Crystal; Symmetry; Theory; Refractive index extrapolated to infinite wavelength; ε_∞; n(589 nm); Long-wavelength birefringence; Birefringence at a wavelength of 589 nm; V-number
CrIn2BiO6; R3, no. 146; r²SCAN+U shifted to the HSE06 gap; 2.26; 5.12; 2.36; 0.041; 0.037; 16
rubidium iron pyrophosphate; P21/c, no. 14; r²SCAN+U shifted to the HSE06 gap; 1.68; 2.81; 1.71; 0.029; 0.035; 28